Simulation summary

Task: estimate the HSEsol result for hexagonal palladium monotelluride (P63mc, No. 186) (remark: doubtful: it relaxed to a cell whose proportions differ from the given one's by over 8%).
Answer: conventional cell volume 95.81 Å³ and number of formula units Z 2

Q: What does r²SCAN give for tetragonal LaFe2P2 (I4/mmm, No. 139)?
A: The unit cell volume (Z = 2) is 168.7 Å³.

Task: estimate the SCAN+rVV10 result for tetragonal RbLiZnSe2 (I-4m2, No. 119).
Answer: volume of the unit cell (Z = 2) 237.7 Å³

Task: estimate the PET-OMat-S+D3(BJ) (machine-learned potential) result for tetragonal Sn5C4Ge (I-4, No. 82).
Answer: unit cell volume 362.1 Å³ and number of formula units Z 2